Simulation summary

Task: estimate the MACE-MPA-0+D3(BJ) (machine-learned potential) result for Bi1 O1 S2 Sc1 (space group P4/nmm, no. 129).
Answer: lowest optical phonon frequency at Γ (imaginary shown as negative) 22.84 cm⁻¹

Q: What does PBEsol give for HfSiC2 (space group R3m) (+2.4% biaxial strain in the (0001) plane)?
A: The lowest optical phonon frequency at Γ (imaginary shown as negative) is 136.6 cm⁻¹, the κ<sub>l</sub>,avg (300 K) is 43.44 W/(m·K), the lattice thermal conductivity perpendicular to the c axis at 300 K is 54.35 W/(m·K), the phonon thermal conductivity along the c-axis at 300 K is 21.61 W/(m·K) and the average lattice thermal conductivity of the isotopically pure crystal at 300 K is 45.14 W/(m·K).